Simulation summary

r²SCAN run on Zn-substituted AuSn (3 of 10 Sn sites) finished: volume change on forming from the elements = 3.97 %, heat of formation = -0.1747 eV/atom, energy above competing phases = 0.0264 eV/atom
r²SCAN run on AgAl finished: volume change on forming from the elements = -0.383 %, heat of formation = -4.62 kJ/mol, energy above competing phases = -4.6 kJ/mol
r²SCAN run on Ni-substituted CuAl (3 of 10 Cu sites) finished: volume change on forming from the elements = -1.59 %, heat of formation = -0.369 eV/atom, energy above competing phases = 0.019 eV/atom
r²SCAN run on PdSn4 with gold occupying 1 out of 4 palladium sites and gallium occupying 2 out of 16 tin sites finished: volume change on forming from the elements = -3.08 %, heat of formation = -0.195 eV/atom, energy above competing phases = 0.028 eV/atom
r²SCAN run on Co-substituted PtSn4 (2 of 4 Pt sites) finished: volume change on forming from the elements = -6.80 %, heat of formation = -0.167 eV/atom, energy above competing phases = -0.0041 eV/atom
r²SCAN run on Au8Al3 with Cu on 10 of 32 Au sites and Pb on 4 of 12 Al sites (remark: it fails the test of stability) finished: volume change on forming from the elements = 1.50 %, heat of formation = -0.1635 eV/atom, energy above competing phases = 0.0349 eV/atom
r²SCAN run on solid Au3In finished: volume change on forming from the elements = -6.77 %, heat of formation = -54.4 kJ/mol, energy above competing phases = 0.60 kJ/mol
r²SCAN run on Al-substituted Cu3Sn (3 of 10 Sn sites) finished: volume change on forming from the elements = -7.87 %, heat of formation = -0.0551 eV/atom, energy above competing phases = 0.024 eV/atom
r²SCAN run on Cu-substituted CoSn2 (4 of 8 Co sites) finished: volume change on forming from the elements = -11.5 %, heat of formation = 0.0476 eV/atom, energy above competing phases = 0.068 eV/atom
r²SCAN run on Ga-substituted Ni3Sn2 (4 of 8 Sn sites) finished: volume change on forming from the elements = -12.2 %, heat of formation = -0.298 eV/atom, energy above competing phases = 0.020 eV/atom
r²SCAN run on Ni3Sn2 with zinc occupying 1 out of 12 nickel sites and antimony occupying 2 out of 8 tin sites finished: volume change on forming from the elements = -15.5 %, heat of formation = -0.232 eV/atom, energy above competing phases = 0.031 eV/atom
r²SCAN run on solid Au2Al finished: volume change on forming from the elements = -3.06 %, heat of formation = -92.1 kJ/mol, energy above competing phases = -3.0 kJ/mol, Young's modulus = 103 GPa, bulk modulus = 137 GPa, shear modulus = 37 GPa